First-principles data

- NbLa3O7 (Cmcm), conduction-band electrons: r2SCAN + spin-orbit coupling Seebeck coefficient α for a doping density of 1e+18/cm³ at 300 K -672 μV/K, Seebeck coefficient α for a doping density of 1e+19/cm³ at 300 K -474 μV/K, Seebeck coefficient α for a doping density of 1e+20/cm³ at 300 K -276 μV/K, Seebeck coefficient α for a doping density of 1e+21/cm³ at 300 K -84 μV/K
- Cd2MgTe3 (Cc), holes in the valence band: HSE06 + spin-orbit coupling Seebeck coefficient α for a doping density of 1e+18/cm³ at 300 K 493 μV/K, Seebeck coefficient α for a doping density of 1e+19/cm³ at 300 K 298 μV/K, Seebeck coefficient α for a doping density of 1e+20/cm³ at 300 K 124 μV/K, Seebeck coefficient α for a doping density of 1e+21/cm³ at 300 K 35 μV/K
- calcium orthogermanate (Pnma), conduction-band electrons: HSE06 + spin-orbit coupling Seebeck coefficient α for a doping density of 1e+18/cm³ at 300 K -392 μV/K, Seebeck coefficient α for a doping density of 1e+19/cm³ at 300 K -203 μV/K, Seebeck coefficient α for a doping density of 1e+20/cm³ at 300 K -63 μV/K
- InSb2S4Cl (C2/m), conduction-band electrons: r2SCAN + spin-orbit coupling Seebeck coefficient α for a doping density of 1e+18/cm³ at 300 K -524 μV/K, Seebeck coefficient α for a doping density of 1e+19/cm³ at 300 K -327 μV/K, Seebeck coefficient α for a doping density of 1e+20/cm³ at 300 K -138 μV/K, Seebeck coefficient α for a doping density of 1e+21/cm³ at 300 K -22 μV/K